A La_Hf-In_Hf pair in monoclinic hafnium(IV) oxide was studied in DFT (r2SCAN) (remark: the host may rearrange around In_Hf–La_Hf(0)), where its metastable (−/0) defect level above the top of the valence band equals 0.37 eV.
Within DFT (r2SCAN), Ga on Al's site next to Zr on Al's site in alpha-Al2O3 (R-3c) is found to have a metastable (0/+) defect level above the top of the valence band of 5.40 eV and a metastable (−/0) defect level above the top of the valence band of 5.14 eV.